First-principles data

Q: What does dielectric-dependent PBE0 give for amorphous TiO2 on SiGe3 (remark: a learned potential made the glass; this method failed its lab check)?
A: The calculated Eg of the dielectric is 4.660 eV.

Task: estimate the dielectric-dependent PBE0 result for a Ti0.7Mg0.3O1.7/Ge stack (remark: a learned potential made the glass; this method failed its lab check).
Answer: calculated Eg of the dielectric 4.987 eV

Q: What does dielectric-dependent PBE0 give for an Al0.7Ti0.3O1.65/GaN stack (remark: a learned potential made the glass)?
A: The calculated Eg of the dielectric is 6.06 eV.

Task: estimate the dielectric-dependent PBE0 result for a Hf0.7Sc0.3O1.85/4H-SiC stack (remark: a learned potential made the glass).
Answer: calculated Eg of the dielectric 6.205 eV

Q: What does dielectric-dependent PBE0 give for amorphous SiO2 on InP (remark: a learned potential made the glass; this method failed its lab check)?
A: The calculated Eg of the dielectric is 9.830 eV.

Q: What does dielectric-dependent PBE0 give for a HfSiO4/GaN stack (remark: a learned potential made the glass)?
A: The calculated Eg of the dielectric is 7.56 eV.